Calculated properties

r2SCAN predicts that Mn3O11Ta6 (P-3m1, #164) has a max. atomic moment of 4.14 μ_B, a magnetization of 0.00 T and an E(lowest non-FM order) − E(FM) of -47 meV per magnetic atom.

r2SCAN predicts that Bi4Mn (Cmmm, #65) has a max. atomic moment of 4.06 μ_B, a magnetization of 0.00 T, a magnitude of the spin polarization at the Fermi level of 0.0 % and an E(lowest non-FM order) − E(FM) of -94.2 meV per magnetic atom.

r2SCAN gives Ra2NiIrO6 (Fm-3m) a max. atomic moment of 1.70 μ_B, a magnetization of 0.00 T and an E(lowest non-FM order) − E(FM) of -4 meV per magnetic atom.

r2SCAN+U predicts that Ba3Co2FeO8 (P21/m) has a max. atomic moment of 3.84 μ_B, a magnetization of 0.00 T and an E(lowest non-FM order) − E(FM) of -170 meV per magnetic atom.

r2SCAN predicts that CaCu6O8 (Pm-3, #200) (remark: the magnetic order is undecided) has a max. atomic moment of 0.27 μ_B, a magnetization of 0.00 T, a magnitude of the spin polarization at the Fermi level of 0.0 % and an E(lowest non-FM order) − E(FM) of -3.8 meV per magnetic atom.

r2SCAN predicts that CaRhTeO6 (P312) (remark: the magnetic order is undecided) has a max. atomic moment of 0.50 μ_B, a magnetization of 0.10 T and an E(lowest non-FM order) − E(FM) of 0.0 meV per magnetic atom.

r2SCAN+rVV10 predicts that RbCuBr3 (Pbcn) has a max. atomic moment of 0.49 μ_B, a magnetization of 0.00 T and an E(lowest non-FM order) − E(FM) of -10 meV per magnetic atom.

r2SCAN predicts that Co3FeS8 (R-3, #148) has a max. atomic moment of 1.06 μ_B, a magnetization of 0.21 T, a magnitude of the spin polarization at the Fermi level of 100 % and an E(lowest non-FM order) − E(FM) of 49 meV per magnetic atom.

r2SCAN predicts that V3Cr2IrSi2 (Pmm2) has a max. atomic moment of 1.72 μ_B, a magnetization of 0.00 T, a magnitude of the spin polarization at the Fermi level of 0.0 % and an E(lowest non-FM order) − E(FM) of -62 meV per magnetic atom.

r2SCAN gives Cs2MnFe2Se4 (Ibam) (remark: the magnetic order is undecided) a max. atomic moment of 4.09 μ_B, a magnetization of 0.14 T and an E(lowest non-FM order) − E(FM) of -185 meV per magnetic atom.

r2SCAN+U gives HNiO4Ru (Pm, #6) a max. atomic moment of 1.61 μ_B and a magnetization of 0.00 T.

r2SCAN predicts that Mn2O4Sb3Sm4 (I4/mmm, #139) (remark: 4f moments left out) has a max. atomic moment of 3.94 μ_B, a magnetization of 0.00 T, a magnitude of the spin polarization at the Fermi level of 0.0 % and an E(lowest non-FM order) − E(FM) of -340 meV per magnetic atom.

r2SCAN gives H4TaV (P4/mmm, #123) a max. atomic moment of 0.96 μ_B, a magnetization of 0.31 T, a magnitude of the spin polarization at the Fermi level of 21 % and an E(lowest non-FM order) − E(FM) of 6 meV per magnetic atom.

r2SCAN gives Cs2CuF4 (Cmce) (remark: the magnetic order is undecided) a max. atomic moment of 0.75 μ_B, a magnetization of 0.09 T and an E(lowest non-FM order) − E(FM) of 0.0 meV per magnetic atom.

r2SCAN gives FeGdNi5Si4 (Amm2, #38) a max. atomic moment of 7.07 μ_B, a magnetization of 0.00 T, a magnitude of the spin polarization at the Fermi level of 0.0 % and an E(lowest non-FM order) − E(FM) of -26 meV per magnetic atom.

r2SCAN+rVV10 gives Cl3Pd (P21/c, #14) a max. atomic moment of 0.66 μ_B, a magnetization of 0.00 T and an E(lowest non-FM order) − E(FM) of -11.8 meV per magnetic atom.